Computed values

compound	space group	theory	nearest-neighbour Cu–Ag distance [Å]	nearest-neighbour Mg–Ag distance [Å]	nearest-neighbour Mg–Au distance [Å]
AgAuCuMg	F-43m	r2SCAN	2.74	2.74	2.74